First-principles data

| formula | space group | theory | remark | result |
|---|---|---|---|---|
| SrMn(PO4)2 | P-1 | r2SCAN+U | - | mean combined spin moment of each Mn atom and the polarization it induces 3 μ_B |
| SrIr2O6 | P-31m | r2SCAN meta-GGA | - | mean combined spin moment of each Ir atom and the polarization it induces 1.71 μ_B |
| Sr2NbMoO6 | P21/c | r2SCAN meta-GGA | - | mean combined spin moment of each Mo atom and the polarization it induces 2.8 μ_B |
| Ca3Mn2Cu2As4 | P-3m1 | r2SCAN meta-GGA | - | mean combined spin moment of each Mn atom and the polarization it induces 4.62 μ_B |
| SrAgF4 | I4/mcm | r2SCAN meta-GGA | - | mean combined spin moment of each Ag atom and the polarization it induces 1 μ_B |
| SrAg2ZnF8 | P-1 | r2SCAN meta-GGA | - | mean combined spin moment of each Ag atom and the polarization it induces 1 μ_B |
| Tc(HF2)F4 | P-1 | r2SCAN+rVV10 | - | mean combined spin moment of each Tc atom and the polarization it induces 2 μ_B |
| Ba2MnSe2F2 | P-4m2 | r2SCAN meta-GGA | - | mean combined spin moment of each Mn atom and the polarization it induces 4.88 μ_B |
| CrGeSe3 | P21/m | r2SCAN meta-GGA | - | mean combined spin moment of each Cr atom and the polarization it induces 2.84 μ_B |
| EuPt2 | Fd-3m | r2SCAN+U | - | mean combined spin moment of each Eu atom and the polarization it induces 7.17 μ_B |
| NaTiVF6 | C2/c | r2SCAN+U | - | mean combined spin moment of each Ti atom and the polarization it induces 1 μ_B; mean combined spin moment of each V atom and the polarization it induces 3 μ_B |
| NaMg2VF8 | Cmmm | r2SCAN+U | - | mean combined spin moment of each V atom and the polarization it induces 2 μ_B |
| NiPtF6 | R-3 | r2SCAN+U | - | mean combined spin moment of each Ni atom and the polarization it induces 2 μ_B |
| CuC6O4N8H4 | P-1 | r2SCAN+rVV10 | - | mean combined spin moment of each Cu atom and the polarization it induces 1 μ_B |
| RhAs2O6 | C2/m | r2SCAN meta-GGA | - | mean combined spin moment of each Rh atom and the polarization it induces 1 μ_B |
| MnSc2VO6 | P1 | r2SCAN+U | - | mean combined spin moment of each Mn atom and the polarization it induces 5 μ_B; mean combined spin moment of each V atom and the polarization it induces 1 μ_B |
| Sc2FePt3Si4 | P-4m2 | r2SCAN meta-GGA | - | mean combined spin moment of each Fe atom and the polarization it induces 2.13 μ_B |
| Eu2Cu6P5 | I4/mmm | r2SCAN+U | - | mean combined spin moment of each Eu atom and the polarization it induces 6.94 μ_B |
| europium(II) thiocyanate (Eu(SCN)2) | C2/c | r2SCAN+U | - | mean combined spin moment of each Eu atom and the polarization it induces 6.99 μ_B |
| SrMnO3 | C2/c | r2SCAN meta-GGA | - | mean combined spin moment of each Mn atom and the polarization it induces 2.82 μ_B |
| Tl2MnSnTe4 | I-42m | r2SCAN+rVV10 | - | mean combined spin moment of each Mn atom and the polarization it induces 5 μ_B |
| TmMn4Al8 | I4/mmm | r2SCAN meta-GGA | With all its spins parallel, the crystal lies 28 meV per spin above this order in r2SCAN, which is far less than in the model. So its spins don't follow the model, and none of these values can be relied on | mean combined spin moment of each Mn atom and the polarization it induces 2.48 μ_B |
| Ti3SeBr7 | P3 | r2SCAN+U+rVV10 | - | mean combined spin moment of each Ti atom and the polarization it induces 1 μ_B |
| BaSrCaFeO6 | F-43m | r2SCAN meta-GGA | - | mean combined spin moment of each Fe atom and the polarization it induces 3.99 μ_B |